First-principles data

crystal & symmetry & theory & remark & result \\
\hline
RbTlCu2I4 & I222 & HSE06 & - & volume of the conventional unit cell 671.8 Å³; number of atoms in the cell 16 \\
MgSc4Al6O16 & C2/m & PBE0 & - & cell volume (Z = 2) 603.2 Å³ \\
K5Ti6Te12 & Pm & r²SCAN+rVV10 & - & cell volume (23 atoms) 698.3 Å³ \\
BaLaCu$_2$Zn$_2$ & #164 & PBEsol & - & unit cell volume (Z = 1) 137.2 Å³; volume per atom 22.87 Å³ \\
LiPb$_2$ReO$_6$ & #225 & r²SCAN & - & conventional cell volume (40 atoms) 496.7 Å³ \\
LuWB$_4$ & #65 & PBE & - & conventional cell volume 248.2 Å³; number of atoms in the cell 24 \\
Zn$_4$HgO$_5$ & #12 & AM05 & - & unit cell volume 211.5 Å³; number of formula units Z 2 \\
Cs$_2$Rb$_2$OBr$_2$ & #139 & r²SCAN+D3(BJ)-ATM & - & cell volume 535.1 Å³; number of formula units Z 2; volume per atom 38.22 Å³ \\
Ca$_2$H$_2$O & #164 & r²SCAN+rVV10 & - & unit cell volume 64.65 Å³; number of formula units Z 1; volume per atom 12.93 Å³ \\
MgBaSi & #129 & PET-OMAD-S (machine-learned potential) & - & unit cell volume (6 atoms) 171.4 Å³ \\
FeCoNi$_2$ & #123 & PET-OMat-S (machine-learned potential) & - & cell volume V (Z = 1) 43.99 Å³ \\
BaCeO3 & Pnma & r²SCAN & - & conventional cell volume 343.0 Å³; number of formula units Z 4 \\
Y$_6$TaNbO$_{14}$ & #12 & PBEsol & - & cell volume V 569.5 Å³; number of formula units Z 2 \\
Ga$_3$P$_2$N & #36 & PET-OMAD-S (machine-learned potential) & - & unit cell volume (Z = 4) 398.9 Å³ \\
SnO & #31 & PET-OMAD-S+D3(BJ) (machine-learned potential) & - & cell volume 66.09 Å³; number of atoms in the cell 4 \\
Ga2AsP & Cm & GFN1-xTB (tight binding) & - & cell volume 370.5 Å³; number of formula units Z 4 \\
V$_3$PdCd$_8$ & #123 & MACE-MPA-0 (machine-learned potential) & not the ground state & unit cell volume (12 atoms) 229.8 Å³ \\
RuCuGa$_2$ & #123 & SevenNet-l3i5 (machine-learned potential) & doubtful: it relaxed to a cell whose proportions differ from the given one's by over 8% & unit cell volume (4 atoms) 56.69 Å³; volume per atom 14.17 Å³ \\
MgAl$_2$HfO$_6$ & #146 & SevenNet-l3i5 (machine-learned potential) & - & unit cell volume (hexagonal axes) 299.2 Å³; number of atoms in the cell 30 \\
Ba$_2$RuH$_6$ & #225 & r²SCAN & - & volume of the conventional unit cell (36 atoms) 518.1 Å³ \\
TiVS$_4$ & #109 & MACE-MPA-0 (machine-learned potential) & - & volume of the unit cell (24 atoms) 441.9 Å³ \\
MgS & Pm-3n & r²SCAN+rVV10 & - & cell volume V 332.6 Å³; number of formula units Z 6 \\
HfSSe & #156 & PBE+D3(BJ) & - & unit cell volume (Z = 4) 274.4 Å³ \\
KLiHfTe$_3$ & #62 & r²SCAN & - & unit cell volume 761.5 Å³; number of formula units Z 4; volume per atom 31.73 Å³ \\
WSi2O6 & C2/c & r²SCAN & - & volume of the conventional unit cell 408.0 Å³; number of formula units Z 4 \\
SrEuN & #160 & r²SCAN+rVV10 & - & unit cell volume (hexagonal axes, Z = 3) 241.1 Å³; volume per atom 26.79 Å³ \\
IrRhAl2 & P4/mmm & PET-OMat-S (machine-learned potential) & - & unit cell volume (Z = 1) 54.38 Å³ \\
TiCo$_7$ & #225 & r²SCAN & - & conventional cell volume 361.9 Å³; number of atoms in the cell 32 \\
RuGa$_2$Al$_6$ & #189 & HSE03+SOC & - & unit cell volume (9 atoms) 144.0 Å³ \\
CsTl2I3 & P-3m1 & LDA & - & unit cell volume 251.7 Å³; number of atoms in the cell 6 \\
VPd$_2$Ni & #123 & r²SCAN & - & unit-cell volume 53.20 Å³; number of formula units Z 1; volume per atom 13.30 Å³ \\
ZrSSe & #156 & rev-vdW-DF2 & - & cell volume V 71.46 Å³; number of formula units Z 1 \\